First-principles data

r²SCANh run on triclinic CdSb32O47 (space group P1) finished: total magnetic moment = 0.00 μB per formula unit